* Ti$_{3}$Pd$_{2}$PtGe$_{2}$Si [Amm2]: SevenNet-l3i5 (machine-learned potential) conventional cell volume (Z = 2) 279.6 Å³
* CuGaC4N4 [P-43m]: r2SCAN conventional cell volume (10 atoms) 196.5 Å³, volume per atom 19.65 Å³
* orthorhombic La$_{2}$TiO$_{5}$: r2SCAN conventional cell volume 495.7 Å³, number of formula units Z 4
* Si$_{2}$S$_{3}$Se [P1]: PET-MAD-S 1.6+D3(BJ) (machine-learned potential) conventional cell volume 153.5 Å³, number of formula units Z 1